{"formula": "Zr4Zn2S", "sg": "C2/m", "xc": "PET-OMat-S (machine-learned potential)", "unit cell volume (Z = 2) [Å³]": 274.4}
{"formula": "Cu12(CO4)(PO4)3", "sg": "P3m1", "xc": "r²SCAN", "unit cell volume (32 atoms) [Å³]": 354.2, "volume per atom [Å³]": 11.07}
{"formula": "ZrMoIr6", "sg": "P4/mmm", "xc": "r²SCAN", "unit cell volume (Z = 1) [Å³]": 119.6}
{"formula": "Tb3Ni4Si4", "sg": "Immm", "xc": "r²SCAN", "unit cell volume [Å³]": 364.3, "number of atoms in the cell": 22}
{"formula": "MgZnF4", "sg": "I4_1/amd", "xc": "SevenNet-0 (machine-learned potential)", "unit cell volume [Å³]": 254.4, "number of formula units Z": 4}
{"formula": "Mo2Co2PtNi", "sg": "P4/mmm", "xc": "HSE", "unit cell volume (6 atoms) [Å³]": 76.98}
{"formula": "Nb4Ru", "sg": "R-3m", "xc": "r²SCAN", "unit cell volume (hexagonal axes, 15 atoms) [Å³]": 254.6}
{"formula": "BaSrMgCl6", "sg": "P-31c", "xc": "r2SCAN+rVV10", "unit cell volume [Å³]": 543.4, "number of atoms in the cell": 18, "volume per atom [Å³]": 30.19}
{"formula": "perovskite KTaO3", "xc": "HSE", "unit cell volume [Å³]": 63.35, "number of formula units Z": 1}
{"formula": "ScSi2", "sg": "Cmcm", "xc": "GGA-PBEsol", "unit cell volume (Z = 4) [Å³]": 194.6, "volume per atom [Å³]": 16.22}
{"formula": "AlAs", "xc": "SCAN", "unit cell volume [Å³]": 182.7, "number of atoms in the cell": 8, "volume per atom [Å³]": 22.84}
{"formula": "beta-Sn3N4", "xc": "PET-OMAD-S+D3(BJ) (machine-learned potential)", "unit cell volume [Å³]": 228.2, "number of formula units Z": 2}
{"formula": "RhCo", "sg": "P6_3/mmc", "xc": "MACE-MPA-0 (machine-learned potential)", "unit cell volume [Å³]": 51.77, "number of formula units Z": 2}
{"formula": "ScTe5", "sg": "Fmm2", "xc": "r2SCAN+rVV10", "unit cell volume (Z = 4) [Å³]": 832.3}
{"formula": "KSrCO3F", "sg": "P-6m2", "xc": "GGA-PBE", "unit cell volume (7 atoms) [Å³]": 117.1}
{"formula": "BC8 Si", "xc": "r²SCAN", "unit cell volume [Å³]": 294.9, "number of atoms in the cell": 16, "volume per atom [Å³]": 18.43}
{"formula": "Hf2SSe3", "sg": "P3m1", "xc": "r2SCAN+D3(BJ)+SOC", "unit cell volume (6 atoms) [Å³]": 146.8}
{"formula": "1T-HfSe2", "sg": "P-3m1", "xc": "PBE+D3(BJ)", "unit cell volume (Z = 1) [Å³]": 72.66}
{"formula": "NbCrMo2C2N2", "sg": "P-3m1", "xc": "PET-OMat-S (machine-learned potential)", "unit cell volume [Å³]": 160.7, "number of formula units Z": 2}
{"formula": "SrZn2Sn2", "sg": "P2_1/m", "xc": "r2SCAN+SOC", "unit cell volume (Z = 2) [Å³]": 243.0}
{"formula": "YGa2AlN4", "sg": "Pm", "xc": "GGA-PBEsol", "unit cell volume [Å³]": 100.5, "number of atoms in the cell": 8, "volume per atom [Å³]": 12.56}
{"formula": "ZrWSi", "sg": "Pnma", "xc": "r²SCAN", "unit cell volume [Å³]": 202.1, "number of formula units Z": 4}
{"formula": "Nb7Cu6", "sg": "R-3m", "xc": "SevenNet-0 (machine-learned potential)", "unit cell volume (hexagonal axes, Z = 3) [Å³]": 591.4}
{"formula": "PtWCl6", "sg": "P-3", "xc": "r2SCAN+rVV10", "unit cell volume (80 atoms) [Å³]": 1827, "volume per atom [Å³]": 22.84}
{"formula": "WV2Ru5", "sg": "Fmm2", "xc": "HSE", "unit cell volume [Å³]": 436.4, "number of formula units Z": 4}
{"formula": "VS2", "sg": "P6_3mc", "xc": "BEEF-vdW", "remark": "doubtful: it relaxed to a cell whose proportions differ from the given one's by over 8%", "unit cell volume [Å³]": 113.5, "number of atoms in the cell": 6}
{"formula": "LaCuSn2", "sg": "Cmcm", "xc": "GGA-PBEsol", "unit cell volume (Z = 4) [Å³]": 378.0}
{"formula": "beta-ZnC2O4", "xc": "r2SCAN+rVV10", "unit cell volume (Z = 2) [Å³]": 140.6}
{"formula": "cubic PbZrO3", "sg": "Pm-3m", "xc": "r²SCAN", "unit cell volume (5 atoms) [Å³]": 71.97}
{"formula": "Ni2Pd3Au2O8", "sg": "P-1", "xc": "r2SCAN+U", "unit cell volume [Å³]": 207.3, "number of atoms in the cell": 15, "volume per atom [Å³]": 13.82}
{"formula": "MgCu2Se2", "sg": "R-3m", "xc": "MACE-MPA-0 (machine-learned potential)", "unit cell volume (hexagonal axes, 15 atoms) [Å³]": 276.7}
{"formula": "LaIrGe2Si", "sg": "I4mm", "xc": "SevenNet-0 (machine-learned potential)", "unit cell volume (10 atoms) [Å³]": 196.7}